First-principles data

formula & theory & ferroelectric switching barrier (upper bound) [meV atom⁻¹] & upper bound on the polar well depth [meV atom⁻¹] & energy of the nonpolar reference structure relative to the polar phase [meV atom⁻¹] \\
\hline
τ-Zr(HPO4)2 & r²SCAN & 282 & 282 & 282 \\